Ca2Cd2O3S (P4/mmm)
functional: DFT (PBEsol)
volume of the unit cell: 124.7 Å³
number of atoms in the cell: 8

Li7(NH)3(NH2) (Pna21)
functional: r2SCAN meta-GGA
volume of the unit cell (64 atoms): 512.0 Å³
volume per atom: 8.000 Å³

Mo3S6I2 (P-62m)
functional: r2SCAN+D4
volume of the unit cell (11 atoms): 311.7 Å³

Sc4AgZn5 (P4/mmm)
functional: DFT (PBEsol)
volume of the unit cell (10 atoms): 173.6 Å³

Eu2RuRh4B4 (Fmmm)
functional: r2SCAN meta-GGA
volume of the unit cell: 612.0 Å³
number of atoms in the cell: 44

Pt4NiAl2Co3 (Amm2)
functional: DFT (PBEsol)
volume of the unit cell: 257.6 Å³
number of atoms in the cell: 20

TlGaS2 (I222)
functional: MACE-MPA-0 (machine-learned potential)
volume of the unit cell: 396.0 Å³
number of atoms in the cell: 16
volume per atom: 24.75 Å³

HgI2-type ZnCl2
functional: r2SCAN+rVV10
volume of the unit cell (6 atoms): 141.4 Å³

BeAg2Br4 (I-42m)
functional: r2SCAN meta-GGA
volume of the unit cell (Z = 2): 413.1 Å³
volume per atom: 29.51 Å³

NaBaSb (P-62m)
functional: DFT (PBE)
volume of the unit cell (9 atoms): 322.0 Å³

Zr2I5Br (Amm2)
functional: vdW-DF3-opt2
volume of the unit cell: 585.9 Å³
number of atoms in the cell: 16

TaS2 (R-3m)
functional: r2SCAN+rVV10
volume of the unit cell (hexagonal axes): 178.7 Å³
number of atoms in the cell: 9

Pb2ZrTiO6 (R3m)
functional: HSE06 hybrid DFT
volume of the unit cell (hexagonal axes): 402.9 Å³
number of atoms in the cell: 30

CaMg2Bi2 (P-3m1)
functional: r2SCAN+rVV10
volume of the unit cell (Z = 1): 148.6 Å³

TiV2B2C (Cmmm)
functional: r2SCAN meta-GGA
volume of the unit cell (Z = 2): 114.4 Å³

La4Al3Cd (C2/m)
functional: r2SCAN meta-GGA
volume of the unit cell (Z = 2): 434.7 Å³
volume per atom: 27.17 Å³

TiFe2Co4Al (P4/mmm)
functional: r2SCAN meta-GGA
volume of the unit cell (8 atoms): 94.96 Å³
volume per atom: 11.87 Å³

Mg2Zn3CdO6 (P1)
functional: DFT (PBEsol)
volume of the unit cell: 149.2 Å³
number of formula units Z: 1

RuWO6 (P21/c)
functional: r2SCAN+rVV10
volume of the unit cell: 190.9 Å³
number of formula units Z: 2

LaNb2Os2 (I4/mmm)
functional: DFT (PBEsol)
volume of the unit cell: 205.9 Å³
number of atoms in the cell: 10

Mg4IrNiIn2 (P-6m2)
functional: HSE06 hybrid DFT
volume of the unit cell (8 atoms): 151.3 Å³
volume per atom: 18.92 Å³

SmRhZn (Pnma)
functional: r2SCAN meta-GGA
volume of the unit cell (Z = 4): 231.5 Å³

B2 OsSi
functional: DFT (PBE)
volume of the unit cell (Z = 1): 25.87 Å³

Hf5ZnIn3 (P63/mcm)
functional: r2SCAN meta-GGA
volume of the unit cell: 375.5 Å³
number of atoms in the cell: 18
volume per atom: 20.86 Å³

Rh2S3 (Pbcn)
functional: DFT (PBE)
volume of the unit cell (20 atoms): 318.4 Å³

Ga4Se3S (P3m1)
functional: SevenNet-0+D3(BJ) (machine-learned potential)
volume of the unit cell: 190.9 Å³
number of atoms in the cell: 8

NiSi3P4 (Fmm2)
functional: DFT (PBE)
volume of the unit cell (64 atoms): 1134 Å³

LaRuSi (P4/nmm)
functional: r2SCAN meta-GGA
volume of the unit cell: 129.5 Å³
number of atoms in the cell: 6

Ag2YBiTe4 (P2/m)
functional: r2SCAN meta-GGA
volume of the unit cell: 236.1 Å³
number of atoms in the cell: 8

MnFePtPd (Pmmm)
functional: DFT (PBE)
remark: not the ground state
volume of the unit cell: 58.32 Å³
number of atoms in the cell: 4
volume per atom: 14.58 Å³

PbPoS3 (R3c)
functional: r2SCAN+rVV10
volume of the unit cell (hexagonal axes): 846.6 Å³
number of atoms in the cell: 30

Al6As3PSb2 (C2)
functional: PET-OMat-S (machine-learned potential)
volume of the unit cell (Z = 2): 603.4 Å³